First-principles data

Task: estimate the r2SCAN result for BiCoZr$_4$ (P2$_1$/m, no. 11).
Answer: imaginary part of the interband dielectric function at 3 eV 17 and imaginary part of the interband dielectric function at 5 eV 12

Q: What does r2SCAN give for AgCu$_2$Sr$_2$ (Immm, no. 71)?
A: The imaginary part of the interband dielectric function at 3 eV is 4.8 and the imaginary part of the interband dielectric function at 5 eV is 2.9.

Q: What does r2SCAN+rVV10 give for AuCu$_2$Cs$_2$Br$_6$ (C2/m, no. 12)?
A: The imaginary part of the interband dielectric function at 3 eV is 1.4 and the imaginary part of the interband dielectric function at 5 eV is 1.6.

Task: estimate the r2SCAN result for SnY$_2$C (R$\bar{3}$m, no. 166).
Answer: imaginary part of the interband dielectric function at 3 eV 8.9 and imaginary part of the interband dielectric function at 5 eV 5.8

Task: estimate the r2SCAN result for In$_4$Pt$_4$Sc$_3$ (Immm, no. 71).
Answer: imaginary part of the interband dielectric function at 0.5 eV 62, imaginary part of the interband dielectric function at 0.75 eV 60, imaginary part of the interband dielectric function at 1 eV 49, imaginary part of the interband dielectric function at 1.25 eV 36, imaginary part of the interband dielectric function at 1.5 eV 31 and imaginary part of the interband dielectric function at 2 eV 18

Q: What does r2SCAN give for CuSc$_4$S$_2$ (Cmcm, no. 63)?
A: The imaginary part of the interband dielectric function at 3 eV is 7.3 and the imaginary part of the interband dielectric function at 5 eV is 6.6.

Task: estimate the r2SCAN result for PdSrO$_2$ (Cmme, no. 67).
Answer: imaginary part of the interband dielectric function at 0.5 eV 41, imaginary part of the interband dielectric function at 0.75 eV 7.8, imaginary part of the interband dielectric function at 1 eV 3.2, imaginary part of the interband dielectric function at 1.25 eV 3.5, imaginary part of the interband dielectric function at 1.5 eV 4.4 and imaginary part of the interband dielectric function at 2 eV 2.6

Task: estimate the r2SCAN result for PdIr$_2$Cr (R$\bar{3}$m, no. 166).
Answer: imaginary part of the interband dielectric function at 3 eV 20 and imaginary part of the interband dielectric function at 5 eV 6.7

Task: estimate the r2SCAN result for Ga$_6$PdLa (P4/mmm, no. 123).
Answer: imaginary part of the interband dielectric function at 0.5 eV 87, imaginary part of the interband dielectric function at 0.75 eV 54, imaginary part of the interband dielectric function at 1 eV 36, imaginary part of the interband dielectric function at 1.25 eV 29, imaginary part of the interband dielectric function at 1.5 eV 20 and imaginary part of the interband dielectric function at 2 eV 23

Task: estimate the r2SCAN result for Cr$_3$Ti$_2$Si (R$\bar{3}$m, no. 166).
Answer: imaginary part of the interband dielectric function at 0.5 eV 60, imaginary part of the interband dielectric function at 0.75 eV 49, imaginary part of the interband dielectric function at 1 eV 38, imaginary part of the interband dielectric function at 1.25 eV 37, imaginary part of the interband dielectric function at 1.5 eV 38 and imaginary part of the interband dielectric function at 2 eV 28

Task: estimate the r2SCAN result for SrLaMg10 (Pmmm).
Answer: imaginary part of the interband dielectric function at 0.5 eV 68, imaginary part of the interband dielectric function at 0.75 eV 46, imaginary part of the interband dielectric function at 1 eV 41, imaginary part of the interband dielectric function at 1.25 eV 36, imaginary part of the interband dielectric function at 1.5 eV 33 and imaginary part of the interband dielectric function at 2 eV 17

Q: What does r2SCAN give for Bi$_2$Pd$_7$Se$_2$ (C2/m, no. 12)?
A: The imaginary part of the interband dielectric function at 3 eV is 13 and the imaginary part of the interband dielectric function at 5 eV is 6.7.

Q: What does r2SCAN+rVV10 give for Sr3CaRh (C2221)?
A: The imaginary part of the interband dielectric function at 0.5 eV is 54, the imaginary part of the interband dielectric function at 0.75 eV is 42, the imaginary part of the interband dielectric function at 1 eV is 25, the imaginary part of the interband dielectric function at 1.25 eV is 17, the imaginary part of the interband dielectric function at 1.5 eV is 12 and the imaginary part of the interband dielectric function at 2 eV is 7.2.

Task: estimate the r2SCAN result for Ca3Au2Zn9 (Immm).
Answer: imaginary part of the interband dielectric function at 3 eV 8.6 and imaginary part of the interband dielectric function at 5 eV 4.6

Q: What does r2SCAN give for V2RuN (R3m)?
A: The imaginary part of the interband dielectric function at 3 eV is 24 and the imaginary part of the interband dielectric function at 5 eV is 8.5.

Task: estimate the r2SCAN result for NaCu4S4 (P-3m1).
Answer: imaginary part of the interband dielectric function at 0.5 eV 11, imaginary part of the interband dielectric function at 0.75 eV 2.0, imaginary part of the interband dielectric function at 1 eV 1.8, imaginary part of the interband dielectric function at 1.25 eV 1.1, imaginary part of the interband dielectric function at 1.5 eV 1.9 and imaginary part of the interband dielectric function at 2 eV 0.56

Q: What does r2SCAN give for NiLa$_2$Ba (R3m, no. 160)?
A: The imaginary part of the interband dielectric function at 0.5 eV is 66, the imaginary part of the interband dielectric function at 0.75 eV is 53, the imaginary part of the interband dielectric function at 1 eV is 34, the imaginary part of the interband dielectric function at 1.25 eV is 25, the imaginary part of the interband dielectric function at 1.5 eV is 20 and the imaginary part of the interband dielectric function at 2 eV is 14.

Task: estimate the r2SCAN result for Zn$_2$Pd$_2$MgBa (P$\bar{3}$m1, no. 164).
Answer: imaginary part of the interband dielectric function at 3 eV 5.9 and imaginary part of the interband dielectric function at 5 eV 3.5

Q: What does r2SCAN give for GaAuY$_2$ (P2$_1$/m, no. 11)?
A: The imaginary part of the interband dielectric function at 0.5 eV is 45, the imaginary part of the interband dielectric function at 0.75 eV is 56, the imaginary part of the interband dielectric function at 1 eV is 39, the imaginary part of the interband dielectric function at 1.25 eV is 30, the imaginary part of the interband dielectric function at 1.5 eV is 19 and the imaginary part of the interband dielectric function at 2 eV is 15.

Task: estimate the r2SCAN result for AgZr$_4$C$_3$ (P6$_3$/mmc, no. 194).
Answer: imaginary part of the interband dielectric function at 3 eV 13 and imaginary part of the interband dielectric function at 5 eV 8.1

Task: estimate the r2SCAN result for Au$_3$V (P4/mmm, no. 123).
Answer: imaginary part of the interband dielectric function at 3 eV 13 and imaginary part of the interband dielectric function at 5 eV 6.1

Task: estimate the r2SCAN result for Ba4Si23 (Pm-3n).
Answer: imaginary part of the interband dielectric function at 3 eV 21 and imaginary part of the interband dielectric function at 5 eV 12

Task: estimate the r2SCAN result for half-Heusler CoNbSb.
Answer: imaginary part of the interband dielectric function at 3 eV 17 and imaginary part of the interband dielectric function at 5 eV 10

Task: estimate the r2SCAN result for ordered Mg$_{0.25}$Zn$_{1.75}$Ga$_3$ (R$\bar{3}$, no. 148).
Answer: imaginary part of the interband dielectric function at 0.5 eV 233, imaginary part of the interband dielectric function at 0.75 eV 146, imaginary part of the interband dielectric function at 1 eV 100, imaginary part of the interband dielectric function at 1.25 eV 71, imaginary part of the interband dielectric function at 1.5 eV 53 and imaginary part of the interband dielectric function at 2 eV 27